Calculated properties

r2SCAN run on Ba2 Ga2 Sr1 (P-3m1, no. 164) finished: LSPR quality factor −ε′/ε″ (λ = 633 nm) = 0.46, solar absorptance at zero transmittance = 43 %, fraction of daylight transmitted by a 10-nm-thick film = 35 %, width of the energy range where the principal components of Re ε differ in sign = 0.00 eV, mean ε2 over 800–2500 nm (interband only, no Drude term) = 30